When ZrNb2ReS8 (P3m1) is calculated with optPBE-vdW, the net moment is 0.01 μB per atom.
We ran r2SCAN+rVV10 with HSE06 band edges on orthorhombic BaSiN2 (010)/cubic Si (110) and found that its valence offset (film less substrate) is -0.0694 eV and its conduction offset (film less substrate) is 2.95 eV.
We ran r2SCAN meta-GGA on Heusler Rh2MnGe and found that its permittivity at 633 nm (ε1) is 5.4 and its permittivity at 633 nm (ε2) is 17.
When Sr12Mn6O23 (P-1) is calculated with r2SCAN+U, the electron density of states mass is 1.2 m_e, the effective density of conduction states at 300 K is 3.2e+19 per cm³, the distance to the next conduction band of its spin is 0.79 eV, the distance to the conduction bottom of the other spin is 0.61 eV, the hole mass is 6.7 m_e and the hole density of states mass is 7.4 m_e.